Calculated properties

CrPt3 (P63/mmc) (spin spiral, turn angle 90°) was studied in AM05 (remark: doubtful), where its relative energy (ferromagnetic start = 0) equals 6.435 meV per Cr atom.